First-principles data

HfGeO4 [Cmmm]
functional: PBEsol
volume of the unit cell: 131.8 Å³
number of atoms in the cell: 12

GaAl2N2P [P2_1]
functional: PBEsol
volume of the unit cell (Z = 2): 159.7 Å³

Ba2Zn2BiSbF2 [P4mm]
functional: vdW-DF-cx
volume of the unit cell: 188.9 Å³
number of atoms in the cell: 8
volume per atom: 23.61 Å³

In3Ga2AsNSb3 [P1]
functional: r2SCAN
volume of the unit cell (Z = 1): 264.7 Å³
volume per atom: 26.47 Å³

YCu8In3 [R3m]
functional: r2SCAN
volume of the unit cell (hexagonal axes): 542.9 Å³
number of atoms in the cell: 36

Ti2PdAu [Pmm2]
functional: LAK
volume of the unit cell (Z = 1): 66.95 Å³
volume per atom: 16.74 Å³

Ga4SnSb2Te [I-4]
functional: HSE06
volume of the unit cell: 472.3 Å³
number of atoms in the cell: 16

NiIn2 [Fm-3m]
functional: vdW-DF-cx
volume of the unit cell (Z = 4): 233.7 Å³

NdMg2La [Fm-3m]
functional: PBEsol
remark: not the ground state
volume of the unit cell (Z = 4): 469.5 Å³
volume per atom: 29.34 Å³

Ti5Pd [Cmmm]
functional: PBEsol
volume of the unit cell (12 atoms): 191.5 Å³
volume per atom: 15.96 Å³

Sn2Nb2O7 [C2/m]
functional: HSE06
volume of the unit cell (Z = 2): 319.2 Å³

Ba3NTe [Cmcm]
functional: r2SCAN
volume of the unit cell (Z = 4): 743.6 Å³
volume per atom: 37.18 Å³

Ga5P2Sb3 [R3m]
functional: GAM
volume of the unit cell (hexagonal axes): 812.3 Å³
number of formula units Z: 3

KMg2BO3Cl2 [R32]
functional: MS-B86bl
volume of the unit cell (hexagonal axes): 614.2 Å³
number of formula units Z: 3
volume per atom: 22.75 Å³

Mg2La2Pt3 [R-3m]
functional: PET-OMat-S (machine-learned potential)
volume of the unit cell (hexagonal axes, Z = 3): 487.0 Å³

CeYCSe [R3m]
functional: PBE
volume of the unit cell (hexagonal axes, 12 atoms): 251.4 Å³